Calculated properties

Formula & Space group & System & Functional & Result & measured \\
\hline
Bi4 Pt3 Th3 & I$\bar{4}$3d & - & r²SCAN+rVV10 & density 13.84 g/cm³; energy above competing phases -142 meV/atom; cohesive energy 5.80 eV/atom & - \\
LiMg2AlO4 & Cmmm & - & DFT (r2SCAN) & density 3.50 g/cm³; energy above competing phases 11 meV/atom; cohesive energy 5.45 eV/atom & - \\
Hg1 Na1 O1 & I4/mmm & - & r²SCAN+rVV10 & density 7.62 g/cm³; energy above competing phases 46 meV/atom; cohesive energy 2.56 eV/atom & - \\
Be4P6N12S & P1 & - & DFT (r2SCAN) & density 2.84 g/cm³; energy above competing phases 99 meV/atom; cohesive energy 4.96 eV/atom & - \\
Ba1 Pt2 Zn3 & P6/mmm & - & DFT (r2SCAN) & density 10.24 g/cm³; cohesive energy 3.57 eV/atom; states at Fermi level 0.33 per eV per atom & - \\
Hg5Al & P63/mmc & - & DFT (r2SCAN) & density 11.61 g/cm³; cohesive energy 0.90 eV/atom; states at Fermi level 0.429 per eV per atom & - \\
ZnSc2O4 & R3m & - & DFT (r2SCAN) & density 4.24 g/cm³ & - \\
HgAs2 & I4122 & - & DFT (r2SCAN) & density 7.46 g/cm³; cohesive energy 2.04 eV/atom; states at Fermi level 0.11 per eV per atom & - \\
Ca1 Pt1 Si1 & P2$_{1}$3 & - & DFT (r2SCAN) & density 6.85 g/cm³; energy above competing phases -34 meV/atom; cohesive energy 5.22 eV/atom; states at Fermi level 0.18 per eV per atom & - \\
CaMnNi2P2 & P-3m1 & - & DFT (PBEsol) & density 5.36 g/cm³; states at Fermi level 0.58 per eV per atom & - \\
I2 Nb2 Si1 & P$\bar{3}$m1 & - & r²SCAN+rVV10 & density 6.09 g/cm³; cohesive energy 4.68 eV/atom; states at Fermi level 0.243 per eV per atom & - \\
TcSiP & Cm & - & DFT (r2SCAN) & density 6.18 g/cm³; energy above competing phases 46 meV/atom; cohesive energy 5.29 eV/atom; states at Fermi level 0.13 per eV per atom & - \\
Rh2 Sm1 Sn1 & Fm$\bar{3}$m & - & DFT (PBE) & density 10.34 g/cm³; states at Fermi level 1.24 per eV per atom & - \\
Cs2RbIrCl6 & Cmmm & - & r²SCAN+rVV10 & density 3.92 g/cm³; cohesive energy 3.48 eV/atom & - \\
Cd5 Cs2 K3 P5 & Amm2 & - & DFT (r2SCAN) & density 4.02 g/cm³; energy above competing phases 31 meV/atom; cohesive energy 2.19 eV/atom & - \\
La1 Re2 Si2 & Imma & - & DFT (r2SCAN) & density 10.17 g/cm³; energy above competing phases -35 meV/atom; cohesive energy 6.26 eV/atom; states at Fermi level 0.31 per eV per atom & density 10.42 g/cm³ (single crystal, X-ray density, X-ray diffraction) \\
Co1 F4 Mn1 & R$\bar{3}$m & - & r²SCAN+U & density 4.81 g/cm³; energy above competing phases 38 meV/atom & - \\
Bi1 Cd1 I1 O2 & I4mm & - & DFT (r2SCAN) & density 7.64 g/cm³; cohesive energy 3.18 eV/atom & - \\
La1 Zn2 & Imma & - & DFT (PBE) & density 6.60 g/cm³; cohesive energy 2.52 eV/atom; states at Fermi level 0.94 per eV per atom & - \\
TaW2Te6 & Cm & - & vdW-DF-cx & density 9.71 g/cm³; states at Fermi level 0.46 per eV per atom & - \\
Fe1 Na1 Ni1 O4 & P2/m & - & DFT (r2SCAN) & density 4.33 g/cm³; energy above competing phases 33 meV/atom; cohesive energy 4.53 eV/atom; states at Fermi level 0.03 per eV per atom & - \\
Al1 H6 O6 Sc1 & P2$_{1}$ & - & r²SCAN+rVV10 & density 2.73 g/cm³; energy above competing phases 17 meV/atom; cohesive energy 4.79 eV/atom & - \\
Ga3 Ge4 Ni3 & Im$\bar{3}$m & treated as non-magnetic & DFT (r2SCAN) & density 7.55 g/cm³; cohesive energy 3.93 eV/atom; states at Fermi level 0.292 per eV per atom & - \\
Cu1 Er1 S2 & Pnma & - & DFT (r2SCAN) & density 6.07 g/cm³; energy above competing phases -13 meV/atom & Cu1 Er1 S2 (orthorhombic Cu1 Er1 S2 type, P212121): density 6 g/cm³ (X-ray density) \\